Calculated properties

At the r²SCAN+rVV10 level, ThTe3 (P2_1/m, monoclinic) shows an interlayer sliding barrier of 2.71 meV Å⁻² and a barrier height for layer gliding (at the higher-barrier gap where there are two) of 2.71 meV Å⁻².
At the optB86b-vdW level, 3R-WSe2 shows an interlayer sliding barrier of 1.72 meV Å⁻² and a barrier height for layer gliding (at the higher-barrier gap where there are two) of 1.72 meV Å⁻².